Computed values

tetragonal Tl8Au (I4/mmm) was studied in r2SCAN, where its magnetic moment equals 0.0 μB/atom.
orthorhombic UHgO4 (Cmmm) was studied in r2SCAN+rVV10, where its electron density of states mass equals 7.5 m_e, its effective density of conduction states at 300 K equals 5.1e+20 per cm³, its distance to the next conduction band equals 0.05 eV, its hole mass equals 2.4 m_e, its hole density of states mass equals 4.8 m_e and its effective density of valence states at 300 K equals 2.7e+20 per cm³.
Within r2SCAN+rVV10 shifted to the HSE06 gap, triclinic CrPd2O6 (P-1) is found to have a refractive index at long wavelengths of 2.89, an electronic permittivity of 8.38, a refractive index at 589 nm of 3.83, a birefringence at long wavelengths of 1.068, a birefringence at 589 nm of 2.746 and an onset of direct absorption at 1 per μm of 2.19 eV.
A P atom occupying a Se lattice site in triclinic As2Se3 (P-1) (Wyckoff 2i, x = 0.23, y = 0.38, z = 0.24, growth conditions giving the defect its lowest formation energy) was studied in r2SCAN+rVV10 with HSE06 band edges, where its formation energy with Fermi level in mid gap equals 1.09 eV.